Calculated properties

- orthorhombic BaCe₂MnN₄ in Cmcm: DFT (r2SCAN) conduction-band density-of-states effective mass 1.9 m_e, conduction band effective density of states Nc at 300 K 6.5e+19 cm⁻³, energy separation to the next conduction band of the same spin 0.00 eV, hole effective mass mh* 4.2 m_e, hole DOS effective mass 6.3 m_e, effective density of states in the valence band at 300 K 4e+20 cm⁻³
- triclinic K₂PtPu₃O₁₂ in P1: DFT (r2SCAN) mh* at 10° from [101] 1.1 m_e, mh* at 10° from [101̄] 2.8 m_e, mh* (⊥ ac plane) 23 m_e
- Ti3O5 in C2/m, (100) surface, ending in 2 O over 2 Ti: DFT (r2SCAN) isotropic surface stress f (tensile positive) -0.6 N/m
- Pbam Ru5Si3(010) on Pnnm InS(100): r2SCAN+rVV10 shortest interatomic distance across the interface 2.25 angstrom, dipole potential step across the interface -0.903 eV
- orthorhombic MgGaON in Pca2₁: DFT (r2SCAN) (remark: without LO-TO splitting) highest-frequency Γ mode without LO–TO splitting 707 cm^-1
- Na3CuTi3S8 in R-3m: DFT (r2SCAN) magnitude of the Cu quadrupole coupling constant 11.2 MHz, highest NQR transition frequency for Cu 5.58 MHz, electric field gradient Vzz at Ti 3.19 ×10²¹ V/m², η of the EFG at Ti 0.08, magnitude of the Ti quadrupole coupling constant 19.1 MHz, highest NQR transition frequency for Ti 4.08 MHz
- tetragonal K₂AgSnBr₆ in I4/m: r2SCAN+rVV10 n(Sn 5p) per atom summed over filled states 1.7, n(Br 4p) per atom summed over filled states 5.5, occupied Br 4p band center relative to the Fermi level -3.07 eV
- Ag (111)/β-gallia-structured Al₂O₃ (100) stack: r2SCAN+rVV10 film–substrate separation 2.89 angstrom
- 1:2 ordered perovskite Ba₃CaNb₂O₉, (011̄2) facet, outermost layer half a layer of O, subsurface BaNb: DFT (r2SCAN) outward displacement of the outermost O atoms relative to the slab centre 0.31 angstrom
- orthorhombic ordered Ba₀.₅Sr₀.₅O₂ in Amm2: PBEsol+D3(BJ) calculated bandgap 2.42 eV
- orthorhombic Rb₃InP₂ in Ibam, on the lattice of K3InP2: DFT (r2SCAN) lowest ω_opt(Γ) (< 0 if imaginary) 49.80 cm^-1
- ScNiRuAl in Pmmm: DFT (r2SCAN) CIE 1976 lightness 77, a* coordinate in CIELAB color space 1, b* (CIELAB color) 11, colour coordinate C* (CIELAB) 11
- orthorhombic Ba₂LaInS₅ in Cmc2₁: r2SCAN and r2SCAN+rVV10 (remark: signs depend on the cell's orientation) ionic part of the EO coefficient r23 -1.52 pm/V, ionic part of the EO coefficient r51 0.36 pm/V, ionic part of the EO coefficient r13 0.21 pm/V, ionic part of the EO coefficient r33 -0.55 pm/V, ionic part of the EO coefficient r42 -0.15 pm/V
- tetragonal Fe₆CoGe in P4/mmm: DFT (r2SCAN) ε2^inter(3 eV) 14, ε2^inter(5 eV) 6.3
- double perovskite Ba₂InNbO₆: r2SCAN+rVV10 theoretical density 6.77 g/cm³, energy above the convex hull of competing phases -68 meV/atom, cohesive energy (E_coh) 6.08 eV atom⁻¹
- TaPdCuIn in F-43m: M06-SX density of states within about 0.2 eV of the Fermi energy 0.341 states/eV per atom, mean Fermi speed 6.525 10⁵ m/s
- orthorhombic V₃O₇ in Pmmn, at 600 K: r2SCAN+U+rVV10 median vg of heat-carrying phonons along the direction of lowest κ 1.8 km/s, median relaxation time τ of the heat carriers in the most thermally resistive direction 2.2 ps
- a-Ge–Te–Se (16 at.% Ge, 34 at.% Te and 50 at.% Se): r2SCAN+rVV10 (remark: a learned potential made the glass) mean Z*_Ge 2.63 e, mean Z*_Se -1.25 e, mean Z*_Te 0.58 e
- rhombohedral TaNbCN in R3̄m, +3.6% uniaxial strain along [0001]: TPSS density of states within about 0.2 eV of the Fermi energy 0.288 states/eV per atom
- rhombohedral BaPdNiAl in R3m: DFT (LDA) formation energy from the elements -0.48 eV atom⁻¹
- orthorhombic Zr₂Se in Pnnm, (010) facet, outermost layer Se (out of ZrSe), subsurface Zr, Zr (out of ZrSe), Se, Zr, Zr₂Se, Zr, Zr, Zr₂Se, Zr, Se, ZrSe, Zr, Zr, ZrSe and Se: DFT (r2SCAN) surface energy 1.39 J/m²
- orthorhombic MnFe₂Pb₃ in Cmmm: hybrid DFT (HSE06) density of states within about 0.2 eV of the Fermi energy 0.345 states/eV per atom, spin polarization near EF -11.97 %, largest atomic spin magnetic moment 4.146 Bohr magnetons
- tetragonal In₂S₃, indium monovacancy (V_In), site 8e at 0 0.25 0.2: r2SCAN with HSE06 band edges ZPL position for hole capture by a center of charge +2 1.04 eV, Franck–Condon shift for hole capture at charge +2 1.15 eV
- tetragonal Cd₃SiO₅ in P4/nmm, conduction-band electrons: HSE06+SOC Seebeck coefficient (1e+18 cm⁻³ doping, 600 K) -427 μV/K, Seebeck coefficient (1e+19 cm⁻³ doping, 600 K) -235 μV/K, Seebeck coefficient (1e+20 cm⁻³ doping, 600 K) -82 μV/K